DFT results

MoTa2O6 (P-31m, no. 162) by r2SCAN+U -> nearest neighbours (Ta–O) 2.02 Å, nearest neighbours (Mo–O) 2.16 Å
Fe3F8·2H2O (P-1, no. 2) by r2SCAN+U -> nearest neighbours (O–H) 0.97 Å, nearest neighbours (H–F) 1.82 Å, nearest neighbours (Fe–F) 1.93 Å
GaIrTi6 (Pm-3, no. 200) by DFT-r2SCAN -> nearest neighbours (Ti–Ti) 2.51 Å, nearest neighbours (Ti–Ir) 2.81 Å, nearest neighbours (Ti–Ga) 2.82 Å
AgLaBaS3 (Cmcm, no. 63) by r2SCAN+rVV10 -> nearest neighbours (Ag–S) 2.52 Å, nearest neighbours (La–S) 2.89 Å, nearest neighbours (Ba–S) 3.12 Å
KVP2S7 (C2) by DFT-r2SCAN -> nearest neighbours (P–S) 2.01 Å, nearest neighbours (V–S) 2.42 Å, nearest neighbours (K–S) 3.42 Å
VPd3Te8 (C2/m, no. 12) by r2SCAN+rVV10 -> nearest neighbours (Pd–Te) 2.69 Å, nearest neighbours (V–Te) 2.70 Å
Mn2FePt9 (P4/mmm) by DFT-r2SCAN -> nearest neighbours (Fe–Pt) 2.74 Å, nearest neighbours (Pt–Pt) 2.74 Å, nearest neighbours (Mn–Pt) 2.76 Å
Sr2CoO4 (I4/mmm) by r2SCAN+U -> nearest neighbours (Co–O) 1.89 Å, nearest neighbours (Sr–O) 2.51 Å
TaSeS (R3m, no. 160) by r2SCAN+rVV10 -> nearest neighbours (Ta–S) 2.47 Å, nearest neighbours (Ta–Se) 2.60 Å
MgPdAl (Imma) by DFT-r2SCAN -> nearest neighbours (Pd–Al) 2.57 Å, nearest neighbours (Mg–Pd) 2.91 Å
AsCl5 (Pmmn, no. 59) by r2SCAN+rVV10 -> nearest neighbours (As–Cl) 2.15 Å
C24H30N8O6S2 (P-1, no. 2) by r2SCAN+rVV10 -> nearest neighbours (H–N) 1.01 Å, nearest neighbours (C–H) 1.08 Å, nearest neighbours (N–N) 1.26 Å, nearest neighbours (C–N) 1.33 Å, nearest neighbours (C–C) 1.34 Å, nearest neighbours (O–S) 1.46 Å